GGA-PBE predicts that Cs₂AgAlF₆ in Fm-3m, #225 has a unit cell volume (40 atoms) of 688.1 Å³. r²SCAN gives V6FeRu5 in Immm a unit cell volume (Z = 2) of 318.2 Å³. r²SCAN gives LaYZnIn in F-43m, #216 a unit cell volume of 432.5 Å³ and a number of atoms in the cell of 16. GGA-PBE gives HfScGaAl in Imma, #74 a unit cell volume (16 atoms) of 301.9 Å³. optB88-vdW gives L10 VIr in P4/mmm a unit cell volume (2 atoms) of 27.80 Å³ and a volume per atom of 13.90 Å³. GGA-PBEsol gives TiMoSi4 in P4/mmm a unit cell volume (6 atoms) of 81.30 Å³. r²SCAN+rVV10 predicts that Sr2In2SnS7 in P21/m has a unit cell volume of 555.8 Å³ and a number of formula units Z of 2. r²SCAN predicts that Li₃Y₃HfSe₈ in R-3m, #166 has a unit cell volume (hexagonal axes, Z = 3) of 1090 Å³ and a volume per atom of 24.22 Å³. PET-OMat-S (machine-learned potential) gives PtAl in P6₃/mmc, #194 a unit cell volume (Z = 2) of 67.98 Å³ and a volume per atom of 16.99 Å³. rev-vdW-DF2 gives Nb2C in Pnma a unit cell volume (12 atoms) of 167.8 Å³. PET-OMat-S (machine-learned potential) predicts that La₂Ni₃MnSn₄ in P-4m2, #115 (remark: not the ground state) has a unit cell volume of 212.4 Å³ and a number of atoms in the cell of 10. r²SCAN+U predicts that LiCoO₂ (lithium cobalt oxide) in Cccm, #66 has a unit cell volume of 259.8 Å³, a number of formula units Z of 8 and a volume per atom of 8.120 Å³. r²SCAN predicts that Mg₂W₃N₅ in P-6m2, #187 has a unit cell volume (Z = 1) of 98.10 Å³. r²SCAN gives BaCa2Au4Bi in Pmmm a unit cell volume of 212.4 Å³, a number of atoms in the cell of 8 and a volume per atom of 26.55 Å³. GGA-PBE predicts that CsRb₆GdO₅ in R3, #146 has a unit cell volume (hexagonal axes) of 1112 Å³ and a number of atoms in the cell of 39. HSE predicts that BaS₂O₇ (barium pyrosulfate) in P-1, #2 has a unit cell volume (Z = 2) of 342.8 Å³.